DFT results

## Tl<sub>2</sub>BaO<sub>2</sub> in R-3m
r2SCAN+rVV10 results
magnetic moment per formula unit: 0.00 μB

## EuZn in P4/mmm
DFT-LDA results
total spin moment: 0.00 μB/formula unit

## Co9Ge4B2 in I-42m
r2SCAN meta-GGA results
total spin moment: 6.87 μB per formula unit

## TaW<sub>2</sub>C<sub>2</sub>N in Amm2
r2SCAN meta-GGA results
total magnetic moment: 0.00 μB per formula unit

## C<sub>18</sub>H<sub>26</sub>N<sub>2</sub>O<sub>20</sub>Yb<sub>2</sub> in P-1
r2SCAN+rVV10 results
total spin moment per formula unit: 1.00 μB

## BeP<sub>2</sub>O<sub>6</sub> in C2/m
r2SCAN+rVV10 results
magnetic moment: 0.00 μB per formula unit

## BaAu2In2 in Pnma
r2SCAN meta-GGA results
net magnetic moment: 0.00 μB per formula unit

## La<sub>2</sub>Ni<sub>4</sub>SnSb<sub>3</sub> in P-4m2
r2SCAN meta-GGA results
magnetic moment: 0.00 μB per formula unit

## Ba<sub>2</sub>PtCu in P6<sub>3</sub>/mmc
DFT (PBEsol) results
magnetic moment: 0.00 μB per formula unit

## Sr2La2O5 in Cmce
HSE06 hybrid DFT results
magnetic moment per formula unit: 0.00 μB

## Ga<sub>4</sub>Sb<sub>3</sub>S<sub>4</sub> in P312
r2SCAN+D4 results
net magnetisation: 0.00 μB per formula unit

## K<sub>3</sub>Si<sub>3</sub>B<sub>2</sub>O<sub>10</sub>Cl in I-4
r2SCAN meta-GGA results
total magnetic moment: 0.00 μB/formula unit